Simulation summary

DFT (r2SCAN) run on orthorhombic Hf4NO (space group Cmmm, no. 65) finished: conventional cell volume (Z = 2) = 184.4 Å³
DFT-PBE run on rhombohedral CsO8Te3Y (space group R-3, no. 148) finished: volume of the unit cell (hexagonal axes) = 1422 Å³, number of atoms in the cell = 78
DFT (r2SCAN) run on orthorhombic LaPt (space group Cmcm, no. 63) finished: unit cell volume = 202.2 Å³, number of formula units Z = 4
DFT (r2SCAN) run on tetragonal AuBaGaSe3 (space group P4/n, no. 85) finished: unit cell volume = 1318 Å³, number of atoms in the cell = 48
DFT (r2SCAN) run on monoclinic AlCuIr2Tb2 (space group C2/m, no. 12) finished: unit cell volume = 210.8 Å³, number of formula units Z = 2
MACE-MPA-0 (machine-learned potential) run on tetragonal AlBiO6Sr2 (space group P4/mmm, no. 123) finished: cell volume = 134.8 Å³, number of formula units Z = 1
r2SCAN+U run on cubic CrO6Ra2V (space group Fm-3m, no. 225) finished: unit cell volume (40 atoms) = 513.2 Å³
DFT (r2SCAN) run on SrLa12Sn2MoO24 (space group P-1) finished: cell volume V = 692.0 Å³, number of atoms in the cell = 40
DFT-PBEsol run on cubic BiLiMg (space group F-43m, no. 216) finished: cell volume = 271.4 Å³, number of atoms in the cell = 12
DFT (r2SCAN) run on rhombohedral N2Pt2Zr3 (space group R-3m, no. 166) finished: conventional cell volume (hexagonal axes) = 316.5 Å³, number of atoms in the cell = 21
r2SCAN+rVV10 run on rhombohedral C3O2Ta4 (space group R-3m, no. 166) finished: volume of the unit cell (hexagonal axes, Z = 3) = 307.0 Å³, volume per atom = 11.37 Å³
DFT (r2SCAN) run on monoclinic Ge3MoSr3V2 (space group P21/c, no. 14) finished: conventional cell volume (Z = 8) = 1737 Å³
DFT-PBEsol run on hcp Ir (space group P63/mmc) finished: unit cell volume (2 atoms) = 28.29 Å³
DFT (LDA) run on VNb2GeSi5 (space group I4mm) finished: cell volume V = 252.3 Å³, number of formula units Z = 2
DFT (r2SCAN) run on Cr4Se3S3 (space group R3) finished: unit cell volume (hexagonal axes) = 560.1 Å³, number of formula units Z = 3
DFT (r2SCAN) run on tetragonal O20PdTi9 (space group I-4, no. 82) finished: volume of the conventional unit cell = 687.6 Å³, number of atoms in the cell = 60
DFT-PBE run on orthorhombic CeSi (cerium monosilicide) (space group Pnma, no. 62) finished: unit cell volume (8 atoms) = 186.9 Å³
DFT-PBEsol run on cubic AuHf (space group Pm-3m, no. 221) finished: conventional cell volume (Z = 1) = 37.90 Å³, volume per atom = 18.95 Å³
r2SCAN+rVV10 run on monoclinic Cl2DyI (space group C2/m, no. 12) finished: volume of the conventional unit cell = 545.6 Å³, number of formula units Z = 4
PET-OMAD-S (machine-learned potential) run on tetragonal Li2Pb5 (space group P4/mbm, no. 127) finished: volume of the unit cell = 373.7 Å³, number of formula units Z = 2
rev-vdW-DF2 run on TiSe2 (space group P63mc) finished: volume of the unit cell = 131.3 Å³, number of atoms in the cell = 6
DFT (r2SCAN) run on ScZr2Co4Ge2Si2 (space group Immm) finished: volume of the unit cell (Z = 2) = 319.2 Å³
hybrid DFT (HSE06) run on monoclinic Cu2KRbTe4Zr (space group P2, no. 3) finished: unit cell volume (9 atoms) = 289.0 Å³
DFT (r2SCAN) run on orthorhombic Al4Co2Ru3Ta (space group Amm2, no. 38) finished: unit cell volume = 263.5 Å³, number of atoms in the cell = 20